First-principles data

zinc-blende BP (F-43m) by SCAN → cell volume V 92.64 Å³, number of atoms in the cell 8, volume per atom 11.58 Å³